With SOGGA11, we obtain for Mn2Li3Au3 [Pmmm] (remark: not the ground state; doubtful: it relaxed to a cell whose proportions differ from the given one's by over 8%) a ΔEf of -0.3 eV atom⁻¹.
Calculations on barium yttrium niobate [Fm-3m] (uniaxial strain ∥ [111]: -0.5%) with PBEsol (remark: doubtful) yield a directionally averaged hole effective mass (harmonic mean) of 1.393 mₑ.
With r2SCAN, we obtain for La4NiPt2 [C2/m] a CIELAB lightness L* of 77, an a* of -2, a b* coordinate in CIELAB colour space of 5 and a colour coordinate C* (CIELAB) of 5.
Calculations on La3BiSb2 [Immm] with r2SCAN+rVV10 (remark: metallic, and in good metals electrons carry most of the heat) yield a ratio of bulk to shear moduli (K/G) of 1.72, a longitudinal wave velocity of 3.81 km s⁻¹, a vt of 2.18 km s⁻¹, an average elastic wave velocity vm of 2.43 km s⁻¹, a Debye temperature θD of 220 K and a glass limit of κ_lat of 0.42 W/(m·K).